Computed values

| formula | space group | theory | calculated band gap [eV] |
|---|---|---|---|
| SnTeO4F2 | No. 14 | HSE06 | 2.7 |